| crystal | symmetry | case | functional | volume [Å³ per atom] |
|---|---|---|---|---|
| Mg2 Sc2 Zn15 | R$\bar{3}$m | - | r²SCAN | 15.5 |
| As1 Cs1 Zn1 | P4/nmm | - | BEEF-vdW | 30.9 |
| 1T-HfSe$_2$ | - | under uniaxial strain of -1.6% in the [11$\bar{2}$0] direction | r²SCAN+rVV10 | 24.9 |
| Ag1 K1 O8 Ru2 | C2/m | - | r²SCAN | 15.5 |